Calculated properties

Q: What does MEAM (force field) give for L12 Pd₃Ti?
A: The unit cell volume (4 atoms) is 59.64 Å³.

Q: What does GGA-PBE give for cubic RbGeBr₃?
A: The volume of the conventional unit cell (5 atoms) is 172.3 Å³.

Task: estimate the MACE-MPA-0 (machine-learned potential) result for Nb₃Te₄ in P6₃/m.
Answer: volume of the unit cell 369.5 Å³ and number of formula units Z 2

Task: estimate the HSE06+D3(BJ) result for GaS in R3̄m.
Answer: volume of the conventional unit cell (hexagonal axes, 12 atoms) 250.8 Å³ and volume per atom 20.90 Å³

Task: estimate the GGA-PBE result for InCd₃ in R3̄m.
Answer: unit-cell volume (hexagonal axes) 285.8 Å³, number of formula units Z 3 and volume per atom 23.82 Å³

Q: What does r2SCAN meta-GGA give for Pt₆Fe₅Ta in Cmmm?
A: The volume of the unit cell is 342.0 Å³ and the number of atoms in the cell is 24.

Task: estimate the GGA-PBE result for Hg2Si5O12 in P-4.
Answer: volume of the unit cell (19 atoms) 621.7 Å³ and volume per atom 32.72 Å³

Task: estimate the PET-MAD-S 1.6 (machine-learned potential) result for Bi₃CuAg₂ in P3m1 (remark: doubtful: it relaxed to a cell whose proportions differ from the given one's by over 8%).
Answer: volume of the unit cell 147.3 Å³ and number of formula units Z 1

Task: estimate the GGA-PBE result for Os₄W₇V₅ in P2.
Answer: unit cell volume (16 atoms) 239.0 Å³

Q: What does r2SCAN+rVV10 give for SnSeS in I2₁2₁2₁ (remark: doubtful: it relaxed to a cell whose proportions differ from the given one's by over 8%)?
A: The cell volume V (12 atoms) is 346.8 Å³ and the volume per atom is 28.90 Å³.

Task: estimate the GGA-PBEsol result for Bi₂NiCu₂Ag₃ in R3m.
Answer: cell volume (hexagonal axes, Z = 3) 417.5 Å³

Q: What does r2SCAN+U give for LiBeTiF7 in P213?
A: The unit-cell volume (Z = 4) is 576.0 Å³.